Calculated properties

1. Hf7Si in P21/m: DFT-r2SCAN total spin moment 0.00 μB per formula unit
2. Ni3TeO6 in R3: DFT-PBEsol (remark: not the ground state) magnetic moment 6.0 μB/formula unit